Simulation summary

## Ga5Al3N7P (P3m1), Fe substituting for Ga (site 2 of 5), 20% Fe
PBEsol+U+SOC results
remark: doubtful: the moment doesn't fit the electron count, so bands are partly filled on this k-mesh
theoretical energy of the lowest unoccupied state relative to the highest occupied state: 0.000 eV

## Ti5Si3 on ZnS(110)
r2SCAN meta-GGA results
interface energy: 0.11 J/m2

## amorphous Si23.9B15.3O41.4N19.5
r2SCAN meta-GGA results
remark: a learned potential made the glass
ε(0): 4.572

## C8H16Cl2N4O2 (P21)
r²SCAN+rVV10 results
V/N: 9.0 Å3/atom

## La2Pt3Ga5 (Ibam)
r2SCAN meta-GGA results
V_zz(La): 2.22 ×10²¹ V/m²
magnitude of C_Q(La): 11.1 MHz
highest NQR transition frequency for La: 2.33 MHz

## YScAu (Pnma)
r2SCAN meta-GGA results
V_zz(Y): -2.31 ×10²¹ V/m²
EFG asymmetry (Y): 0.85
V_zz(Sc): 1.75 ×10²¹ V/m²
EFG asymmetry (Sc): 0.44
magnitude of C_Q(Sc): 9.33 MHz
highest NQR transition frequency for Sc: 1.96 MHz

## diindium pentatelluride (In2Te5) (I4/m), -1.5% biaxial strain in the (001) plane
r2SCAN meta-GGA results
lattice parameter a: 8.130 Å
c-axis lattice parameter: 7.456 Å
mass density: 5.846 g/cm³
mean nearest-neighbour distance: 2.862 Å
shortest center-to-vertex distance in the In coordination polyhedron: 2.833 Å
maximum first-shell bond length around indium: 2.833 Å

## Mn5As4 (Cmc21)
r2SCAN meta-GGA results
(ρλ)_max (worst transport axis): 55.3 ×10⁻¹⁶ Ω m²
current spin polarisation P: 33 %

## Ba4MnGa2S6F4 (Cmce)
r2SCAN meta-GGA results
distance to the convex hull: 0.0 meV per atom
atomisation energy per atom: 4.76 eV per atom
mass density: 4.53 g/cm³

## V6IrAu (Pm-3)
MACE-MPA-0 (machine-learned potential) results
V/N: 14.0 Å3/atom

## SrMg2WN4 (Pmn21)
r2SCAN meta-GGA results
vibrational free energy at 50 K: 71 meV per atom
vibrational free energy at 100 K: 69 meV per atom
vibrational free energy at 200 K: 60 meV per atom
vibrational free energy at 298 K: 44 meV per atom
vibrational free energy at 600 K: -40 meV per atom
vibrational free energy at 1000 K: -207 meV per atom

## Mg3PN (P4/mbm)
r2SCAN meta-GGA results
remark: has imaginary modes; without LO-TO splitting
maximum zone-center phonon frequency (no LO-TO splitting): 581 cm⁻¹